Computed values

HSE gives a substitutional Al impurity at the B site next to B on the N site in hexagonal boron nitride a transition level above valence band (-1/-2) of 4.72 eV and a transition level below conduction band (-1/-2) of 0.83 eV. DD-RSH-CAM predicts that a substitutional Sn impurity at the In site in HgIn4P4S [R3m, no. 160] (Wyck. 3a, frac. coords. 0 0 0.4) has a transition level above valence band (+1/0) of 1.24 eV and a transition level below conduction band (+1/0) of 0.00 eV. r2SCAN+rVV10 with HSE06 band edges gives O vacancy in V2O5 [Cmcm] (site 8f at 0 0.25 0.57) (remark: further charges may be stable; From another starting structure this defect rearranged the whole cell, so a lower form exists, its energies are upper limits, and its levels may be wrong) a transition level above valence band (+2/+1) of 2.77 eV and a transition level below conduction band (+2/+1) of 0.93 eV. HSE predicts that Ge vacancy in Al2Ge2O7 [C2/c] (remark: further charges may be stable) has a transition level above valence band (+2/+1) of 1.98 eV, a transition level below conduction band (+2/+1) of 3.64 eV, a transition level above valence band (+1/0) of 2.11 eV, a transition level below conduction band (+1/0) of 3.51 eV, a transition level above valence band (0/-2) of 2.79 eV and a transition level below conduction band (0/-2) of 2.83 eV. r2SCAN+rVV10 with HSE06 band edges gives C on Sb's site in GaAlSb2 [I-42d] a transition level above valence band (0/-1) of 0.02 eV and a transition level below conduction band (0/-1) of 1.39 eV. r2SCAN with HSE06 band edges predicts that interstitial H in Ag2InGaS4 [I-4] has a transition level above valence band (+1/-1) of 1.69 eV and a transition level below conduction band (+1/-1) of 0.14 eV. r2SCAN+rVV10 with HSE06 band edges gives a Tm vacancy in TmOI (thulium oxide iodide) [P4/nmm, no. 129] (remark: further charges may be stable; 4f levels left out) a transition level above valence band (-2/-3) of 1.24 eV and a transition level below conduction band (-2/-3) of 3.04 eV. r2SCAN with HSE06 band edges gives a substitutional Dy impurity at the Mg site in Mg4Nb2O9 [P-3c1, no. 165] (4d (1/3, 2/3, z) with z = 0.31) (remark: further charges may be stable; 4f levels left out) a transition level above valence band (+1/0) of 4.33 eV and a transition level below conduction band (+1/0) of 0.95 eV. r²SCAN gives a substitutional C impurity at the N site next to a substitutional S impurity at the N site in wurtzite aluminium nitride (remark: at or just beyond a band edge in HSE06) a transition level above valence band (0/-1) of 5.06 eV. HSE gives Pb on Tl's site in TlAgTe [Pnma] a transition level above valence band (+1/0) of 1.08 eV and a transition level below conduction band (+1/0) of 0.00 eV. DD-RSH-CAM gives interstitial Al in alpha-AlF3 [R-3c] a transition level above valence band (+3/+1) of 9.28 eV, a transition level below conduction band (+3/+1) of 6.35 eV, a transition level above valence band (+1/0) of 13.19 eV, a transition level below conduction band (+1/0) of 2.45 eV, a transition level above valence band (0/-1) of 13.22 eV and a transition level below conduction band (0/-1) of 2.42 eV. r2SCAN with HSE06 band edges predicts that a substitutional Fe impurity at the Mg site in Bi6MgO8(SO4)2 [C2, no. 5] has a transition level above valence band (+2/+1) of 0.67 eV, a transition level below conduction band (+2/+1) of 3.63 eV, a transition level above valence band (+1/0) of 2.43 eV and a transition level below conduction band (+1/0) of 1.87 eV. r2SCAN+rVV10 with HSE06 band edges predicts that a Se vacancy in 2H ε-gallium(II) selenide (Wyckoff position 2g (0, 0, 0.35)) has a transition level above valence band (0/-1) of 1.06 eV, a transition level below conduction band (0/-1) of 0.78 eV, a transition level above valence band (-1/-2) of 1.46 eV and a transition level below conduction band (-1/-2) of 0.38 eV. r2SCAN with HSE06 band edges gives H at an interstitial site in 6H-rubidium magnesium trifluoride a transition level above valence band (+1/-1) of 6.71 eV and a transition level below conduction band (+1/-1) of 2.59 eV. PBE0 predicts that a substitutional N impurity at the O site next to a substitutional Y impurity at the Hf site in monoclinic hafnium dioxide [P2_1/c, no. 14] has a transition level above valence band (+4/+3) of 1.08 eV. HSE predicts that a substitutional Fe impurity at the Si site in N0.5714Si0.4286 glass (site-averaged) (remark: this method failed its lab check in oxides; a learned potential made the glass; the carrier often lies away from the defect) has a transition level above valence band (0/-1) of 0.73 eV, a transition level below conduction band (0/-1) of 3.48 eV, a transition level above valence band (-2/-3) of 3.77 eV and a transition level below conduction band (-2/-3) of 0.44 eV. r2SCAN+rVV10 with HSE06 band edges predicts that a substitutional F impurity at the S site in MoSeS (molybdenum sulfoselenide) [P-6m2, no. 187] has a transition level above valence band (+1/0) of 0.33 eV and a transition level below conduction band (+1/0) of 0.65 eV. r²SCAN gives a substitutional Mg impurity at the Sc site next to a substitutional Zr impurity at the Sc site in cubic scandium(III) oxide [Ia-3, no. 206] a transition level above valence band (0/-2) of 4.58 eV. r2SCAN+rVV10 with HSE06 band edges predicts that F on S's site in InSb2S4Cl [C2/m] (site 4i at 0.29 0 0.65) has a transition level above valence band (+1/-1) of 1.91 eV and a transition level below conduction band (+1/-1) of 0.29 eV. HSE gives a Si vacancy in Bi2Si2O7 [C2/m, no. 12] a transition level above valence band (+1/-1) of 0.69 eV, a transition level below conduction band (+1/-1) of 2.79 eV, a transition level above valence band (-1/-2) of 1.20 eV, a transition level below conduction band (-1/-2) of 2.28 eV, a transition level above valence band (-2/-4) of 1.64 eV and a transition level below conduction band (-2/-4) of 1.85 eV. DD-RSH-CAM predicts that a substitutional Li impurity at the Sr site in Sr6ScAl(BO3)6 [R-3, no. 148] (remark: further charges may be stable) has a transition level above valence band (0/-1) of 2.39 eV and a transition level below conduction band (0/-1) of 6.66 eV. HSE predicts that a substitutional N impurity at the S site in Ba2BiInS5 [Cmc2_1, no. 36] (Wyck. 4a, frac. coords. 0 0.04 0.63) has a transition level above valence band (+1/0) of 0.34 eV, a transition level below conduction band (+1/0) of 1.94 eV, a transition level above valence band (0/-1) of 0.50 eV and a transition level below conduction band (0/-1) of 1.77 eV. HSE gives a substitutional Cl impurity at the O site in SrV2O6 (strontium metavanadate) [C2/m, no. 12] (4i position, fractional coordinates 0.32, 0, 0.85) (remark: The perfect crystal gains by a distortion that a defect or a carrier set off in another calculation, so it is probably unstable at 0 K, and these numbers are for the undistorted form) a transition level above valence band (+1/0) of 2.05 eV and a transition level below conduction band (+1/0) of 1.95 eV. r2SCAN+rVV10 with HSE06 band edges predicts that a Cl vacancy in Cs2NaErCl6 [Fm-3m, no. 225] (remark: 4f levels left out) has a transition level above valence band (+1/0) of 4.92 eV, a transition level below conduction band (+1/0) of 1.79 eV, a transition level above valence band (0/-1) of 6.02 eV and a transition level below conduction band (0/-1) of 0.69 eV. r2SCAN with HSE06 band edges predicts that a substitutional P impurity at the N site in γ-tin(IV) nitride (remark: further charges may be stable) has a transition level above valence band (+4/0) of 1.02 eV and a transition level below conduction band (+4/0) of 0.62 eV. r2SCAN with HSE06 band edges predicts that a substitutional F impurity at the O site in double perovskite Sr2ScTaO6 [P2_1/c, no. 14] (reduced coordinates (0.2, 0.01, 0.26), position 4e) (remark: further charges may be stable) has a transition level above valence band (+1/0) of 4.81 eV and a transition level below conduction band (+1/0) of 0.29 eV. HSE predicts that a substitutional Ca impurity at the Ga site next to a substitutional Ti impurity at the Ga site in beta-gallia (remark: at or just beyond a band edge in HSE06) has a transition level above valence band (0/-1) of 4.22 eV and a transition level below conduction band (0/-1) of -0.04 eV. HSE gives Nb on Mo's site in WMoS4 [P-6m2] a transition level above valence band (0/-1) of 0.09 eV and a transition level below conduction band (0/-1) of 1.28 eV. r2SCAN with HSE06 band edges gives interstitial Ga in Ga7AlP8 [F-43m] (remark: further charges may be stable) a transition level above valence band (+1/0) of 2.23 eV and a transition level below conduction band (+1/0) of 0.04 eV. r2SCAN with HSE06 band edges gives a K vacancy in moskvinite-(Y) (KNa2YSi6O15) (remark: further charges may be stable) a transition level above valence band (0/-1) of 1.82 eV and a transition level below conduction band (0/-1) of 4.88 eV. r2SCAN with HSE06 band edges predicts that H at an interstitial site in CaMgGe2O6 [C2/c, no. 15] has a transition level above valence band (+1/-1) of 4.16 eV and a transition level below conduction band (+1/-1) of 1.01 eV. HSE predicts that a Ba vacancy in BaS2 (barium disulfide) [C2/c, no. 15] (remark: further charges may be stable) has a transition level above valence band (+1/0) of 0.41 eV, a transition level below conduction band (+1/0) of 2.29 eV, a transition level above valence band (0/-1) of 0.83 eV, a transition level below conduction band (0/-1) of 1.88 eV, a transition level above valence band (-1/-2) of 0.94 eV and a transition level below conduction band (-1/-2) of 1.76 eV.